DFT results

Co2Fe2PdPtNi2 (P2/m) by BEEF-vdW (remark: another spin order may be lower) → total magnetic moment 11.09 μB per formula unit
rhombohedral Al30Mg23 (No. 148) by r²SCAN → total magnetic moment 0.00 μB per formula unit
U2SbAsSe2 (P21/m) by PBEsol (remark: another spin order may be lower) → total magnetic moment 4.84 μB per formula unit
CaMn2(P2O7)2 (P1) by r2SCAN+U → total magnetic moment 0.00 μB per formula unit
CsGaGe5AsTe (Amm2) by r²SCAN → total magnetic moment 0.00 μB per formula unit
tetragonal Be2ZrSi2 (No. 139) by r²SCAN → total magnetic moment 0.00 μB per formula unit
trigonal MnCo2Fe3 (No. 164) by r²SCAN → total magnetic moment 14.42 μB per formula unit
triclinic CuLa2SiN4 (No. 1) by r²SCAN → total magnetic moment 0.00 μB per formula unit
cubic LaKO2 (No. 227) by r²SCAN → total magnetic moment 0.00 μB per formula unit
rhombohedral IrTlF6 (No. 166) by r²SCAN → total magnetic moment 0.00 μB per formula unit
orthorhombic SnNa2OTe (No. 71) by r²SCAN → total magnetic moment 0.00 μB per formula unit
Heusler SnVFe2 by revPBE (remark: in its own antiferromagnetic order) → total magnetic moment 0.00 μB per formula unit
Mg3Cd5Se16 (P1) by r2SCAN+rVV10 → total magnetic moment 0.00 μB per formula unit
tetragonal Al3Co2 (No. 139) by rMGGAC (remark: other calculations of this phase find no net moment) → total magnetic moment 1.16 μB per formula unit
monoclinic FeCa2Si2 (No. 12) by r²SCAN → total magnetic moment 0.00 μB per formula unit
HgMnS2 (I-42d) by r2SCAN+rVV10 → total magnetic moment 0.00 μB per formula unit
triclinic Ti8Ge16O47Te (No. 1) by HSE06 → total magnetic moment 0.00 μB per formula unit
triclinic Ta15Sr8PO48 (No. 1) by r2SCANh → total magnetic moment 0.00 μB per formula unit
InAsO3 (Pnma) by r2SCAN+rVV10 → total magnetic moment 0.00 μB per formula unit
orthorhombic MgY2GeO6 (No. 26) by r²SCAN → total magnetic moment 0.00 μB per formula unit
trigonal CrNbTiN3 (No. 156) by PBEsol (remark: another spin order may be lower) → total magnetic moment 2.16 μB per formula unit
tetragonal NiNaRbF4 (No. 107) by PBEsol (remark: another spin order may be lower) → total magnetic moment 2.00 μB per formula unit
FeCo2Si (Fm-3m) by MS2 → total magnetic moment 5.78 μB per formula unit
MnRh (Pm-3m) by SCAN+rVV10 (remark: other calculations of this phase find no net moment) → total magnetic moment 4.12 μB per formula unit